Calculations on Sn3U (P4/mmm) with r2SCAN yield a unit cell volume of 101.8 Å³ and a number of atoms in the cell of 4. With PBEsol, we obtain for CuSn3 (C2/m) a unit-cell volume (8 atoms) of 180.7 Å³. With r2SCAN, we obtain for CaMgS8Tm5 (Cmc21) a unit cell volume of 1257 Å³ and a number of atoms in the cell of 60. With AM05, we obtain for C2TaV (P-6m2) a unit cell volume of 46.89 Å³ and a number of atoms in the cell of 4. With r2SCAN, we obtain for F3O3TeTl3 (Cm) a unit cell volume of 385.8 Å³, a number of atoms in the cell of 20 and a volume per atom of 19.29 Å³. Calculations on CsCuSe3Zr (Cmcm) with r2SCAN yield a unit cell volume (24 atoms) of 649.7 Å³ and a volume per atom of 27.07 Å³. With revPBE, we obtain for HfO6Pb2Zr (P4/mmm) a unit cell volume of 147.9 Å³ and a number of atoms in the cell of 10. With r2SCAN, we obtain for In3SSe (P2/m) a volume of the conventional unit cell of 259.8 Å³ and a number of atoms in the cell of 10. Calculations on Sr4RhPd (C2/c) with r2SCAN yield a volume of the conventional unit cell of 796.3 Å³, a number of formula units Z of 4 and a volume per atom of 33.18 Å³. Calculations on C2NbSi (Pmc21) with PBEsol yield a unit-cell volume of 92.68 Å³ and a number of formula units Z of 2. With EAM (force field), we obtain for AuCu3Mg2 (R-3m) (remark: doubtful: it relaxed to a cell whose proportions differ from the given one's by over 8%) a volume of the conventional unit cell (hexagonal axes) of 290.1 Å³ and a number of formula units Z of 3. With PET-OMAD-S (machine-learned potential), we obtain for CdPb5S6 (C2/m) a volume of the unit cell (Z = 2) of 593.2 Å³. Calculations on MoAs (P63/mmc) with r2SCAN-L yield a unit-cell volume of 131.4 Å³ and a number of atoms in the cell of 8. With r2SCAN, we obtain for Cu2ZnSiTe4 (I-4) a volume of the conventional unit cell of 424.6 Å³ and a number of atoms in the cell of 16. With r2SCAN, we obtain for Cs2HgTe (Fm-3m) a unit cell volume (Z = 4) of 728.5 Å³ and a volume per atom of 45.53 Å³. Calculations on InO3Sm (Pnma) with r2SCAN+rVV10 yield a cell volume (20 atoms) of 265.6 Å³ and a volume per atom of 13.28 Å³. Calculations on LiMnNiSi (P-3m1) with r2SCAN yield a conventional cell volume of 110.6 Å³, a number of atoms in the cell of 8 and a volume per atom of 13.83 Å³. With LDA, we obtain for GaIrSrTi (F-43m) a unit cell volume (16 atoms) of 273.6 Å³. Calculations on Al6AsNP4 (P3m1) with HSEsol yield a cell volume V (12 atoms) of 225.5 Å³. With r2SCAN, we obtain for ReV (Pm-3m) a cell volume of 27.57 Å³ and a number of atoms in the cell of 2. With MS2, we obtain for Ag2Au4Y (I4/mmm) a unit-cell volume (Z = 2) of 263.2 Å³. With PBE, we obtain for calcite-type indium(III) borate a unit cell volume (hexagonal axes, 30 atoms) of 324.6 Å³ and a volume per atom of 10.82 Å³. Calculations on CdSeTeZn (R3m) with PBEsol yield a unit cell volume (hexagonal axes) of 337.0 Å³ and a number of formula units Z of 3. Calculations on C3H5F5NNb (Pna21) with r2SCAN+rVV10 yield a unit cell volume of 752.7 Å³ and a number of atoms in the cell of 60. Calculations on CdO2Zn (P4/mmm) with PBE yield a unit cell volume of 47.99 Å³, a number of formula units Z of 1 and a volume per atom of 12.00 Å³. Calculations on SrSn3Te4 (Pm-3m) with LDA yield a unit cell volume (Z = 1) of 251.9 Å³. Calculations on Al3As2Sb (Cm) with PET-MAD-S 1.6 (machine-learned potential) yield a volume of the unit cell (24 atoms) of 599.8 Å³. With MACE-MPA-0 (machine-learned potential), we obtain for GaInIr2 (P4/mmm) a unit-cell volume of 62.54 Å³ and a number of formula units Z of 1. Calculations on C3Hf2Zr (I4/mmm) with LDA yield a volume of the conventional unit cell (12 atoms) of 146.0 Å³. Calculations on AsIrLaO (P4/nmm) with r2SCAN yield a volume of the unit cell of 145.3 Å³ and a number of formula units Z of 2. With r2SCAN+rVV10, we obtain for BiSe6Si2 (C2) a unit cell volume of 4131 Å³ and a number of formula units Z of 16. With r2SCAN+rVV10, we obtain for Ag2GeHgSeTe3 (Cm) a unit cell volume of 478.6 Å³ and a number of atoms in the cell of 16.